r2SCAN-L predicts that Fe<sub>3</sub>Mn<sub>2</sub>Ni (C2/m) (at 9 GPa) has a computed band gap of 0.0 eV.
DFT (r2SCAN) predicts that Sm<sub>3</sub>ReO<sub>7</sub> (Amm2) has a bulk modulus of 133 GPa.